Simulation summary

Calculations on GaSc₂F₉ in P3̄m1, trigonal with DFT (r2SCAN) yield a formation energy of -3.80 eV/atom.
Calculations on a randomly mixed alloy of Cu₂ZnSi₀.₅Ge₀.₅Te₄ in I4̄2m, tetragonal with r2SCAN+rVV10 yield a formation energy of -0.20 eV/atom.
Calculations on In₂TeS₄ in I4/m, tetragonal with r2SCAN+rVV10 yield a formation energy of -0.50 eV/atom.
With MS0, we obtain for Cu₃Au in Pmmm, orthorhombic (remark: doubtful: it includes the strain energy of another functional's geometry) a formation energy of -0.04 eV/atom. As measured, Cu3Au (L12, Pm-3m) has a formation enthalpy of -26.8 kJ/mol.
Calculations on Ag₂YbLiP₂ in P3̄m1, trigonal with DFT (r2SCAN) yield a formation energy of -0.65 eV/atom.
Calculations on AuNbTa in P4/nmm, tetragonal with SG4 yield a formation energy of -0.14 eV/atom.
Calculations on Ga₃NAsSb in Imm2, orthorhombic with DFT-LDA (remark: doubtful: it includes the strain energy of another functional's geometry) yield a formation energy of -0.08 eV/atom.
With r2SCAN+rVV10, we obtain for ZnScPS in P3m1, trigonal a formation energy of -1.32 eV/atom.
Calculations on Zn₃Mn₂V₅ in P4/nmm, tetragonal with DFT (r2SCAN) yield a formation energy of -0.05 eV/atom.
Calculations on SrBa₃Si₈O₈N₈ in P1, triclinic with hybrid DFT (HSE06) yield a formation energy of -2.16 eV/atom.
With r2SCAN+U+rVV10, we obtain for MnCdTlBr₅ in C2/c, monoclinic a formation energy of -1.05 eV/atom.
Calculations on Cs₂HAuI₆ in I4/mmm, tetragonal with DFT (PBEsol) yield a formation energy of -0.87 eV/atom.
With DFT (r2SCAN), we obtain for Ca₅Ba₆ in Immm, orthorhombic a formation energy of 0.06 eV/atom.
Calculations on Ni₂TiSc in P4/mmm, tetragonal with hybrid DFT (HSE06) (remark: doubtful: it includes the strain energy of another functional's geometry) yield a formation energy of -0.41 eV/atom.
Calculations on Hf2IrPdSi2 in Pmc21 (1 + 1 superlattice) with TPSS (remark: doubtful: it includes the strain energy of another functional's geometry) yield a formation energy of -1.04 eV/atom.
With DFT (r2SCAN), we obtain for raspite (lead tungsten oxide) a formation energy of -2.08 eV/atom. Measurements on PbWO4 (tetragonal, I41/a) find a formation enthalpy of -1121.3 kJ/mol, or -1.9369 eV/atom (298 K).
Calculations on Pb₂RbCsF₆ in Amm2, orthorhombic with DFT (r2SCAN) yield a formation energy of -2.69 eV/atom.
With DFT (r2SCAN), we obtain for BaSn2F10 in C2/c a formation energy of -3.08 eV/atom.
Calculations on GaAl in R3̄m, rhombohedral with DFT (PBEsol) yield a formation energy of 0.02 eV/atom.
Calculations on CdZnMgGe₃As₆ in P1, triclinic with PET-OMat-S (machine-learned potential) yield a formation energy of -0.12 eV/atom.
Calculations on VZr₆Sb₂ in P6̄2m, hexagonal with DFT (r2SCAN) yield a formation energy of -0.49 eV/atom.
With DFT (r2SCAN), we obtain for Bi₂Ru₃Zr₂ in R3m, rhombohedral a formation energy of -0.38 eV/atom.
With vdW-DF3-opt1, we obtain for WNbB₂ in Amm2, orthorhombic a formation energy of -0.61 eV/atom.
Calculations on SnNi₂Co₂Si in Pmc2₁, orthorhombic with PET-OMat-S (machine-learned potential) yield a formation energy of -0.20 eV/atom.